Calculated properties

We ran DFT-r2SCAN on HfNbZn4 [F-43m] and found that its states at the Fermi level per eV per atom of its element (Hf 5d) is 0.79, its states at the Fermi level per eV per atom of its element (Nb 4d) is 1.33 and its states at the Fermi level per eV per atom of its element (Zn 3d) is 0.015. When Ag2F9NiRb3 [P-3m1] is calculated with r²SCAN+U, the energy of formation is -2.26 eV/atom. We ran r²SCAN + SOC on BaGaB4O8(OH)·H2O [P-1] and found that its valence spin splitting is 0.00 meV, its valence spin splitting coefficient α is 0.00 eV Å, its conduction spin splitting is 0.00 meV and its conduction spin splitting coefficient α is 0.00 eV Å. We ran r²SCAN + SOC on electrons in ordered Ga0.2Al0.8P [Imm2] and found that its Seebeck coefficient at 600 K (doping 1e+18 per cm³) is -558 μV/K, its Seebeck coefficient at 600 K (doping 1e+19 per cm³) is -362 μV/K, its Seebeck coefficient at 600 K (doping 1e+20 per cm³) is -177 μV/K and its Seebeck coefficient at 600 K (doping 1e+21 per cm³) is -63 μV/K.